DFT results

[r2SCAN] L12 Ag3In: lowest optical phonon at the zone centre (negative if imaginary) = 89.41 cm⁻¹
[MACE-MPA-0 (machine-learned potential)] TiNbCAs (P4/mmm): lowest optical phonon at the zone centre (negative if imaginary) = -221.5 cm⁻¹
[PET-MAD-S 1.6 (machine-learned potential)] Sn3PbSi (R3m): lowest optical phonon at the zone centre (negative if imaginary) = 21.09 cm⁻¹
[r2SCAN] HfWCN (P3m1): lowest optical phonon at the zone centre (negative if imaginary) = 118.6 cm⁻¹
[PBEsol] rock-salt CaO (Fm-3m), [111] axis strained uniaxially by -1.6%: lowest optical phonon at the zone centre (negative if imaginary) = 280.1 cm⁻¹
[PBEsol] AgCuIn3 (P3m1): lowest optical phonon at the zone centre (negative if imaginary) = 61.82 cm⁻¹
[Stillinger-Weber (force field)] ZnHgSe2 (P3m1): lowest optical phonon at the zone centre (negative if imaginary) = 56.38 cm⁻¹
[r2SCAN] MgZn (P-6m2), (0001)-plane biaxial strain: +0.75%: lowest optical phonon at the zone centre (negative if imaginary) = 140.3 cm⁻¹
[PBEsol] B2NP (P-4m2): lowest optical phonon at the zone centre (negative if imaginary) = 401.7 cm⁻¹
[PET-OMat-S (machine-learned potential)] Al2WHfN4 (P3m1): lowest optical phonon at the zone centre (negative if imaginary) = -132.6 cm⁻¹
[PBEsol] InCu2Sb (P-6m2): lowest optical phonon at the zone centre (negative if imaginary) = 111.6 cm⁻¹, resistivity from phonons at 300 K (in the basal plane) = 6.252 μΩ cm, resistivity from phonons at 300 K (along c) = 9.880 μΩ cm, electron-phonon coupling constant λ = 0.298, electrons' mean free path at 300 K = 16.64 nm
[PBEsol] ScCuS2 (P3m1), +0.8% uniaxial strain along [0001]: lowest optical phonon at the zone centre (negative if imaginary) = 107.6 cm⁻¹, mean lattice thermal conductivity at 300 K = 5.135 W/(m K), lattice thermal conductivity across the c axis at 300 K = 5.592 W/(m K), lattice thermal conductivity along the c axis at 300 K = 4.220 W/(m K), mean lattice thermal conductivity at 300 K with a single isotope of each element = 5.157 W/(m K)
[PBEsol] purple gold (AuAl2), (110)-plane biaxial strain: -0.8%: lowest optical phonon at the zone centre (negative if imaginary) = 230.7 cm⁻¹, electron-phonon coupling constant λ = 0.327, electrons' mean free path at 300 K = 18.86 nm
[PBEsol] A15 V3Ir: lowest optical phonon at the zone centre (negative if imaginary) = 136.0 cm⁻¹
[optB88-vdW] 1T-PtSe2 (P-3m1): lowest optical phonon at the zone centre (negative if imaginary) = 159.7 cm⁻¹
[PBEsol] CaCd2P2 (P-3m1): lowest optical phonon at the zone centre (negative if imaginary) = 76.12 cm⁻¹, mean lattice thermal conductivity at 300 K = 3.566 W/(m K), lattice thermal conductivity across the c axis at 300 K = 3.818 W/(m K), lattice thermal conductivity along the c axis at 300 K = 3.062 W/(m K), mean lattice thermal conductivity at 300 K with a single isotope of each element = 3.615 W/(m K)